First-principles data

HSE06+D3(BJ) gives CdNSe$_3$ in R$\bar{3}$ a near-Fermi-level density of states (DOS, window half-width ≈ 0.4 eV) of 0.143 states/eV per atom. MGGAC predicts that FeCu2 in P21/m (remark: not the ground state) has a near-Fermi-level density of states (DOS, window half-width ≈ 0.4 eV) of 0.669 states/eV per atom and a maximum local spin moment of 2.969 μB. r²SCAN+rVV10 gives a neutral H interstitial in Cu2Ni3Ge2 in R-3m (28-atom cell) a near-Fermi-level density of states (DOS, window half-width ≈ 0.4 eV) of 0.388 states/eV per atom. HSE06 predicts that Y$_2$PdPtAu$_2$Ag$_2$ in C222 has a near-Fermi-level density of states (DOS, window half-width ≈ 0.4 eV) of 0.333 states/eV per atom, a highest zone-center phonon frequency of the computed cell of 198.2 cm⁻¹ and a mixing energy relative to YPdAuAg and YPtAuAg in the I$\bar{4}$m2 structure of -2.382 meV per atom.